DFT results

Task: estimate the HSE06 result for orthorhombic AlP (aluminum monophosphide) (Pbca).
Answer: calculated least direct gap 2.98 eV
In the lab, AlP (zincblende, F-43m) shows a smallest direct gap of 3.62 eV (300 K, excitonic gap, photoluminescence).

Task: estimate the HSE06 result for vanadium replacing Ta (site 2 of 3) in rhombohedral tantalum niobium carbide Ta₅Nb₂C₇ (R-3m) (20% V doping).
Answer: density of states within about 0.4 eV of the Fermi level 0.289 states/eV per atom